Calculated properties

Sc$_{2}$PtGa$_{2}$ (#127) by DFT-r2SCAN → perceptual lightness L* 73, CIELAB a* -1, CIELAB yellow-blue coordinate b* -2, chroma C* 2
CeRhC2 (P43) by DFT-r2SCAN → perceptual lightness L* 74, CIELAB a* 0.00, CIELAB yellow-blue coordinate b* 1, chroma C* 1
La$_{2}$ScAu$_{4}$Al$_{3}$ (#115) by DFT-r2SCAN → perceptual lightness L* 79, CIELAB a* 0.00, CIELAB yellow-blue coordinate b* 4, chroma C* 4
Sc$_{4}$Au$_{2}$ZnGa (#166) by DFT-r2SCAN → perceptual lightness L* 70, CIELAB a* 0.00, CIELAB yellow-blue coordinate b* -2, chroma C* 2
SrCuAgGe$_{2}$ (#119) by DFT-r2SCAN → perceptual lightness L* 68, CIELAB a* -3, CIELAB yellow-blue coordinate b* -4, chroma C* 5
MnRuIrAl (#216) by DFT-r2SCAN → perceptual lightness L* 78, CIELAB a* 1, CIELAB yellow-blue coordinate b* 1, chroma C* 2
Sc2VC2 (C2/c) by DFT-r2SCAN → perceptual lightness L* 66, CIELAB a* -1, CIELAB yellow-blue coordinate b* -6, chroma C* 6
Zr$_{2}$CuGa$_{3}$ (#194) by DFT-r2SCAN → perceptual lightness L* 77, CIELAB a* 0.00, CIELAB yellow-blue coordinate b* 3, chroma C* 3
HfZr$_{3}$N (#8) by DFT-r2SCAN → perceptual lightness L* 79, CIELAB a* 0.00, CIELAB yellow-blue coordinate b* 0.00, chroma C* 0.00
Fe$_{2}$GaAl (#139) by DFT-r2SCAN → perceptual lightness L* 73, CIELAB a* 3, CIELAB yellow-blue coordinate b* -1, chroma C* 3
PtGaSi (P4/nmm) by DFT-r2SCAN → perceptual lightness L* 75, CIELAB a* 9, CIELAB yellow-blue coordinate b* 9, chroma C* 13
YTa$_{2}$Fe$_{3}$ (#123) by DFT-r2SCAN → perceptual lightness L* 77, CIELAB a* 1, CIELAB yellow-blue coordinate b* 1, chroma C* 1
Hf$_{3}$Ti (#25) by DFT-r2SCAN → perceptual lightness L* 82, CIELAB a* -3, CIELAB yellow-blue coordinate b* 3, chroma C* 4
Au$_{3}$Si (#59) by DFT-r2SCAN → perceptual lightness L* 86, CIELAB a* 0.00, CIELAB yellow-blue coordinate b* 6, chroma C* 6
VWCoIr (#47) by DFT-r2SCAN → perceptual lightness L* 83, CIELAB a* -1, CIELAB yellow-blue coordinate b* 1, chroma C* 1
Nb$_{6}$VRu$_{5}$ (#65) by DFT-r2SCAN → perceptual lightness L* 82, CIELAB a* 1, CIELAB yellow-blue coordinate b* 1, chroma C* 1
Ba$_{4}$Cu$_{3}$Ga (#25) by DFT-r2SCAN → perceptual lightness L* 79, CIELAB a* -1, CIELAB yellow-blue coordinate b* 14, chroma C* 14
CaPtAuSb$_{2}$ (#11) by DFT-r2SCAN → perceptual lightness L* 73, CIELAB a* 0.00, CIELAB yellow-blue coordinate b* 0.00, chroma C* 1
SrCu$_{4}$As$_{3}$ (#123) by DFT-r2SCAN → perceptual lightness L* 71, CIELAB a* -6, CIELAB yellow-blue coordinate b* -1, chroma C* 6
SrCuSi$_{3}$ (#107) by DFT-r2SCAN → perceptual lightness L* 80, CIELAB a* -3, CIELAB yellow-blue coordinate b* -2, chroma C* 3
Ba5Al5Ge (P-6m2) by DFT-r2SCAN → perceptual lightness L* 76, CIELAB a* 4, CIELAB yellow-blue coordinate b* 1, chroma C* 4
Cu$_{3}$Ag$_{2}$Ga$_{8}$ (#10) by DFT-r2SCAN → perceptual lightness L* 90, CIELAB a* 0.00, CIELAB yellow-blue coordinate b* 0.00, chroma C* 0.00
Sc$_{2}$SiS (#63) by DFT-r2SCAN → perceptual lightness L* 68, CIELAB a* 5, CIELAB yellow-blue coordinate b* 3, chroma C* 6
Zr$_{3}$SbS$_{8}$ (#166) by r²SCAN+rVV10 → perceptual lightness L* 65, CIELAB a* -4, CIELAB yellow-blue coordinate b* 3, chroma C* 5
SrAg$_{6}$In$_{4}$ (#174) by DFT-r2SCAN → perceptual lightness L* 85, CIELAB a* 8, CIELAB yellow-blue coordinate b* 2, chroma C* 8
RuIrTe$_{4}$ (#10) by DFT-r2SCAN → perceptual lightness L* 74, CIELAB a* -1, CIELAB yellow-blue coordinate b* -1, chroma C* 1
HfTa14Nb (Cmmm) by DFT-r2SCAN → perceptual lightness L* 70, CIELAB a* 17, CIELAB yellow-blue coordinate b* 0.00, chroma C* 17
Ca$_{2}$Ir$_{2}$Si (#15) by DFT-r2SCAN → perceptual lightness L* 71, CIELAB a* -1, CIELAB yellow-blue coordinate b* -1, chroma C* 1
YScPdCu (Amm2) by DFT-r2SCAN → perceptual lightness L* 78, CIELAB a* 1, CIELAB yellow-blue coordinate b* 11, chroma C* 11